Calculated properties

compound; symmetry; theory; remark; result
Fe2CoPd5; P4/mmm; GGA-PBEsol; another spin order may be lower; total spin moment 9.73 μB per formula unit
TiNbB4; #191; r²SCAN; -; total magnetic moment per formula unit 0.00 μB
AlSiS3; #148; r2SCAN+rVV10; -; magnetic moment per formula unit 0.00 μB
ScCuSb; P63mc; GGA-PBEsol; -; total magnetization per formula unit 0.00 μB
HfV2Fe9; #166; r²SCAN; -; net magnetic moment 16.05 μB per formula unit
MnH2I2; #12; r2SCAN+U+rVV10; -; total magnetization per formula unit 5.0 μB
DyCu2Si2; I4/mmm; GGA-PBEsol; other calculations of this phase find no net moment; magnetic moment 4.68 μB per formula unit
MnCoSb3; #65; rev-vdW-DF2; another spin order may be lower; magnetic moment per formula unit 3.22 μB